[DFT (r2SCAN)] Ni6Zn2B (space group Fm-3m): formation energy from the elements = -0.2 eV/atom
[r2SCAN+U] MnNbO4 (space group Pm): electron DOS mass mde = 4.0 m_0, Nc at room temperature = 2e+20 cm^-3, spacing of the two lowest conduction bands in the spin channel of the CBM = 1.07 eV, mh* = 2.0 m_0, hole density-of-states effective mass = 2.2 m_0, valence-band effective DOS at room temperature = 8.4e+19 cm^-3
[r2SCAN+rVV10] C10H10Br2Cl4CuN2 (space group C2/c): absolute value of eQV_zz/h at the copper nucleus = 80.9 MHz, frequency of the uppermost Cu NQR line = 40.4 MHz, bromine electric field gradient (Vzz) = 82.7 ×10²¹ V/m², bromine electric field gradient (EFG) asymmetry parameter = 0.12, absolute value of eQV_zz/h at the bromine nucleus = 617 MHz, frequency of the uppermost Br NQR line = 309 MHz
[DFT (r2SCAN)] ordered Ta0.5Nb0.5N (space group P-6m2): crystallographic density Dx = 11.58 g/cm3, energy above the convex hull of competing phases = 14 meV per atom, DOS at EF = 0.04 per eV per atom
[DFT (r2SCAN)] ordered Zr2In0.5Al0.5C (space group P-6m2): mean net atomic charge of Zr from Bader analysis = 1.59 e, mean net atomic charge of In from Bader analysis = -0.95 e, mean net atomic charge of Al from Bader analysis = -0.96 e, mean net atomic charge of C from Bader analysis = -2.22 e
[DFT (r2SCAN)] chromium selenide Cr3Se8 (space group R-3): chromium 3d occupation number per atom = 4.8, occupied Cr 3d band centre relative to EF = -2.70 eV, selenium 4p occupation number per atom = 4.3, occupied Se 4p band centre relative to EF = -3.56 eV
[hybrid DFT (HSE06)] Ga2GeS (space group I-42d) (remark: doubtful): directionally averaged hole effective mass (harmonic mean) = 0.312 m_0
[r2SCAN+rVV10 with HSE06 band edges] ordered ZnTe0.5Se0.5 (space group I-42d), antisite Se on the Te sublattice, in the growth environment that most promotes this defect: defect formation energy at mid-gap = 0.03 eV